Simulation summary

AsSO [I4/mmm] by SevenNet-0 (machine-learned potential) => volume of the conventional unit cell 185.5 Å³, number of formula units Z 4
GdPtPO [P4/nmm] by PBEsol => unit cell volume 128.3 Å³, number of formula units Z 2
Mo$_4$AsP$_3$ [Pm] by r2SCAN => conventional cell volume (8 atoms) 119.7 Å³
MgAl$_2$SiN$_4$ [Pmn2$_1$] by r2SCAN => unit cell volume (16 atoms) 167.7 Å³, volume per atom 10.48 Å³
Nb$_7$InGa$_{24}$ [P4/mmm] by r2SCAN => cell volume V (Z = 1) 515.5 Å³
Ga$_2$CO [I$\bar{4}$2d] by r2SCAN => volume of the unit cell (16 atoms) 194.1 Å³
MgCdS2 [R-3m] by r2SCAN+D3(BJ) => cell volume (hexagonal axes) 223.8 Å³, number of atoms in the cell 12
Hf$_3$TiRu$_2$ [Amm2] by MACE-MPA-0 (machine-learned potential) => conventional cell volume (12 atoms) 213.8 Å³
TeAsI [P2$_1$/m] by r2SCAN+D3(BJ) => unit cell volume (6 atoms) 197.4 Å³, volume per atom 32.89 Å³
ScTaO$_4$ (scandium orthotantalate) [F$\bar{4}$3m] by HSE06 => unit cell volume 678.5 Å³, number of formula units Z 4, volume per atom 28.27 Å³
zincblende mercuric sulfide by PET-OMAD-S (machine-learned potential) => cell volume V 202.6 Å³, number of formula units Z 4, volume per atom 25.33 Å³
Ru$_8$Al$_3$Ge$_4$Si$_3$ [P4mm] by r2SCAN => unit cell volume 247.7 Å³, number of atoms in the cell 18
cubic lanthanum orthoferrite [Pm$\bar{3}$m] by PBEsol (remark: doubtful) => conventional cell volume 55.11 Å³, number of formula units Z 1
Co$_6$Cu [C2/m] by MACE-MPA-0 (machine-learned potential) => unit cell volume 154.9 Å³, number of atoms in the cell 14
Cs$_2$Cd$_2$OSe$_2$ [C2/m] by PBEsol => volume of the conventional unit cell (Z = 2) 399.2 Å³
Pd$_2$AuSn$_2$ [P$\bar{3}$m1] by HISS+SOC => volume of the unit cell 97.12 Å³, number of atoms in the cell 5
Sc$_2$InS [R3m] by HSE06 => unit cell volume (hexagonal axes) 250.7 Å³, number of atoms in the cell 12
LaCuSb [P6$_3$/mmc] by PBEsol => unit cell volume 285.3 Å³, number of atoms in the cell 12
MgZn4O5 [Cm] by SevenNet-l3i5 (machine-learned potential) => unit-cell volume (20 atoms) 247.1 Å³, volume per atom 12.36 Å³
Cu$_3$AsS$_4$ [P$\bar{4}$3m] by PBEsol+D3 => unit-cell volume (Z = 1) 140.5 Å³
V2Mo3Cr4 [P-3m1] by PET-OMat-S (machine-learned potential) => unit cell volume (9 atoms) 120.4 Å³, volume per atom 13.38 Å³
Ag (elemental silver) [Fm$\bar{3}$m] by r2SCAN => unit cell volume 69.26 Å³, number of atoms in the cell 4
AgTaCl$_6$ [R$\bar{3}$] by r2SCAN => unit cell volume (hexagonal axes) 603.2 Å³, number of formula units Z 3
Nb$_5$W$_4$Al [P4/mmm] by PET-MAD-S 1.6 (machine-learned potential) => conventional cell volume (Z = 1) 169.8 Å³
Ru$_2$As$_3$Bi [Pm] by LDA => conventional cell volume 109.9 Å³, number of formula units Z 1
Ca$_2$MnO$_3$Br [P4/nmm] by r2SCAN+D3(BJ) (remark: not the ground state) => volume of the conventional unit cell 212.9 Å³, number of atoms in the cell 14
ScCu$_2$Au$_2$Sn [Imm2] by LDA => volume of the unit cell (Z = 2) 197.2 Å³
Nb4AlN3 [P63/mmc] by r2SCAN-L => unit-cell volume 200.4 Å³, number of formula units Z 2
Cs$_2$Fe$_2$As$_2$O$_7$ [Imm2] by PBE+U => unit cell volume (26 atoms) 555.1 Å³, volume per atom 21.35 Å³
Cd2Mg3S3Se2 [R3m] by LDA => cell volume (hexagonal axes) 735.6 Å³, number of atoms in the cell 30, volume per atom 24.52 Å³
hcp palladium [P6$_3$/mmc] by SevenNet-0 (machine-learned potential) => unit cell volume (2 atoms) 30.94 Å³, volume per atom 15.47 Å³
MgZnO$_2$ [P$\bar{4}$m2] by vdW-DF-C09 => cell volume 96.18 Å³, number of formula units Z 2